| Formula | Space group | Theory | Remark | Result |
|---|---|---|---|---|
| LiTiSi$_2$O$_6$ clinopyroxene | C2/c, monoclinic | r²SCAN | - | volume of the unit cell 425.6 Å³; number of atoms in the cell 40 |
| K2WO4 | C2/m | r²SCAN | - | unit-cell volume (28 atoms) 511.6 Å³ |
| In4S2SeTe3 | Imm2 | r²SCAN | - | unit-cell volume 535.4 Å³; number of formula units Z 2 |
| UAsTe | I4/mmm, tetragonal | HSE | doubtful | conventional cell volume (Z = 4) 308.3 Å³ |
| Pt$_2$Al$_3$ | P-3m1, trigonal | LDA | - | unit-cell volume 77.65 Å³; number of formula units Z 1 |
| Ti$_5$Zn$_3$ | Cmmm, orthorhombic | r²SCAN | - | cell volume V 251.4 Å³; number of formula units Z 2 |
| PbZn$_3$Te$_4$ | P-43m, cubic | GGA-PBEsol | - | unit cell volume 257.2 Å³; number of atoms in the cell 8 |
| HgCrIO$_6$ | P312, trigonal | r²SCAN | - | unit-cell volume (9 atoms) 113.0 Å³ |